With SevenNet-0 (machine-learned potential), we obtain for ordered TiGe0.5Si1.5 (space group C2) a unit cell volume (12 atoms) of 176.2 Å³ and a volume per atom of 14.69 Å³.
With GGA-PBE, we obtain for Ti2CoMgO6 (space group R3) a volume of the unit cell (hexagonal axes, 30 atoms) of 313.8 Å³.
Calculations on ordered K0.5Li0.5BeF3 (space group P3) with r²SCAN+rVV10 yield a unit-cell volume of 984.6 Å³ and a number of atoms in the cell of 60.
With r²SCAN, we obtain for ZnAg5CuO8 (space group Immm) a cell volume (Z = 2) of 447.9 Å³.
Calculations on ZrZn3Sb8O17 (space group P1) with r²SCAN+rVV10 yield a volume of the unit cell of 435.9 Å³ and a number of atoms in the cell of 29.
With r²SCAN, we obtain for BiGa4In (space group F-43m) a unit cell volume (Z = 4) of 526.8 Å³ and a volume per atom of 21.95 Å³.
With GGA-PBE, we obtain for Ga2Al2AsP3 (space group Fmm2) a unit cell volume of 695.7 Å³ and a number of formula units Z of 4.
Calculations on C13H10BrN3 (space group P21) with r²SCAN+rVV10 yield a cell volume (54 atoms) of 540.0 Å³ and a volume per atom of 10.00 Å³.